First-principles data

Within r2SCAN+rVV10, RbNaHg2Sb2 (P-3m1, #164) is found to have an energy above hull (E_hull) of 9 meV atom⁻¹, a cohesion energy of 1.90 eV atom⁻¹, a DOS at EF of 0.05 per eV per atom, a γ_bare of 0.66 mJ/(mol K²), a mass density of 6.68 g cm⁻³ and a formation energy per atom including spin-orbit coupling of -0.415 eV atom⁻¹.
Ba2Au3InAl4 (P-4m2, #115) was studied in r²SCAN, where its energy above hull (E_hull) equals 54 meV atom⁻¹, its cohesion energy equals 3.69 eV atom⁻¹, its DOS at EF equals 0.48 per eV per atom, its γ_bare equals 11.4 mJ/(mol K²), its mass density equals 7.73 g cm⁻³ and its formation energy per atom including spin-orbit coupling equals -0.604 eV atom⁻¹.